DFT results

rhombohedral NaCu(CO3)2 (R-3)
functional: r²SCAN
T_C: 98 K
T_ord (mean field): 190 K
Curie–Weiss θ: 190 K
bandwidth of spin-wave excitations: 73 meV
spin wave stiffness parameter D_sw: 52 meV Å²
exchange stiffness coefficient: 0.41 pJ/m

monoclinic Ca3Ag(CO3)4 (C2)
functional: HSE06
calculated single-spin-channel band gap: 5.71 eV

orthorhombic Mg11Pd4Au9 (Cmmm)
functional: r²SCAN
DOS at the Fermi level (SOC included): 0.31 per eV per atom

monoclinic Ag2SiS3(10-1)/cubic Si(111) junction
functional: r²SCAN+rVV10 with HSE06 band edges
ΔE_v (Ag2SiS3 relative to Si): -1.40 eV
ΔE_c (Ag2SiS3 relative to Si): -0.00766 eV

orthorhombic ScPd6Ga (Cmmm)
functional: r²SCAN
reflectance at a wavelength of 450 nm: 59 %
reflectance at a wavelength of 550 nm: 56 %
reflectance at a wavelength of 633 nm: 57 %
reflectance at a wavelength of 650 nm: 57 %

monoclinic Ag4TeO5 (C2/c)
functional: r²SCAN shifted to the HSE06 gap
long-wavelength index of refraction: 2.42
clamped-ion dielectric permittivity ε(∞): 5.85
n at 589 nm: 2.44
Δn (long-wavelength limit): 0.068
optical birefringence at 589 nm: 0.057
direct-transition absorption onset at α = 1 × 10⁴ cm⁻¹: 1.18 eV

non-crystalline Ta28.57O71.43 (at.%), interstitial Au (Au(i))
functional: HSE06
remark: this method failed its lab check; a learned potential made the glass
standard deviation of the (+3/+2) trap level above E_V among sites: 0.19 eV
standard deviation of the (+2/+1) trap level above E_V among sites: 0.37 eV
standard deviation of the (+1/0) trap level above E_V among sites: 0.32 eV
standard deviation of the (0/-1) trap level above E_V among sites: 0.32 eV
standard deviation of the (+3/+1) trap level above E_V among sites: 0.23 eV
standard deviation of the (+1/-1) trap level above E_V among sites: 0.11 eV

rhombohedral BeCd3TeS3 (R3m)
functional: PBEsol
min. optical phonon freq. at Γ (imag. as negative): 44.75 cm^-1